Calculations on NaCSO3Cl3·H2O [P21/c] with r²SCAN+rVV10 yield an E_above_hull of 138 meV per atom, an atomisation energy per atom of 3.75 eV atom⁻¹ and a crystal density of 2.22 g/cc.